Calculations on cubic AgCr4GaSe8 in F-43m (600 K) with r2SCAN meta-GGA yield a κ_lat of 2.6 W/mK, a κ_lat without phonon-isotope scattering of 2.6 W/mK, a lattice thermal conductivity of a polycrystal with 100 nm grains of 1.6 W/mK, a lattice thermal diffusivity of 1.4 mm²/s, a constant-volume heat capacity of 1.89 MJ/(m³ K) and a heat-capacity-weighted anharmonic phonon linewidth as a percentage of frequency of 2.4. Calculations on Tl2NiTiO6 in C2/m with r2SCAN+U yield an energy separation to the next valence band of the same spin of 0.28 eV.